Simulation summary

According to PET-OMat-S (machine-learned potential), Co3MgO4 in P3m1 has a volume of the unit cell of 98.26 Å³ and a number of atoms in the cell of 8.
According to PBEsol, FeAl3 in P42/mnm has a unit-cell volume of 243.9 Å³ and a number of atoms in the cell of 16.
At the HSE06 level, CdBaS2 in R-3m shows a conventional cell volume (hexagonal axes, 12 atoms) of 467.9 Å³.
According to HSE06, Y7Cu16AuO32 in P1 has a conventional cell volume of 615.4 Å³, a number of formula units Z of 1 and a volume per atom of 10.99 Å³.
At the HSE06 level, Zr3P4 in I-43d shows a conventional cell volume (28 atoms) of 483.1 Å³.
According to PBEsol, ZnNi2La2 in Immm has a cell volume of 195.5 Å³ and a number of formula units Z of 2.
According to PBE, ReMgSr2S6 in I4/m has a unit-cell volume (Z = 2) of 438.2 Å³.
At the PET-OMAD-S (machine-learned potential) level, TeMoO6 in P6/mmm shows a unit cell volume of 365.6 Å³ and a number of atoms in the cell of 24.
At the WC level, AlLuO3 in C2/m shows a volume of the unit cell (Z = 4) of 226.4 Å³.
At the r2SCAN+rVV10 level, Al2Te2S in Cc shows a unit cell volume of 590.4 Å³ and a number of atoms in the cell of 20.
At the PBEsol level, BiSb in F-43m shows a unit-cell volume of 345.0 Å³ and a number of atoms in the cell of 8.
At the r2SCAN level, NiCuKSe2 in I-4m2 shows a unit cell volume of 213.5 Å³ and a number of atoms in the cell of 10.
At the r2SCAN level, K5PoO6 in C2/m shows a unit cell volume (Z = 2) of 435.6 Å³ and a volume per atom of 18.15 Å³.
At the LDA level, VCl2 in C2/m shows a unit cell volume of 110.7 Å³ and a number of formula units Z of 2.
At the PET-OMat-S (machine-learned potential) level, GeSiO4 in Cmmm shows a unit-cell volume of 106.4 Å³ and a number of formula units Z of 2.
At the r2SCAN+U level, CaTi3B4O12 in C2 shows a unit-cell volume of 410.4 Å³, a number of atoms in the cell of 40 and a volume per atom of 10.26 Å³.